{"formula": "CsYVBr6", "sg": "P312", "xc": "r²SCAN+U+rVV10", "electron band mass [m_0]": 7.70}
{"formula": "TlAlS2", "sg": "I4/mcm", "xc": "r2SCAN meta-GGA", "lowest Γ-point phonon frequency excluding acoustic modes (imaginary reported as negative) [cm⁻¹]": -58.55}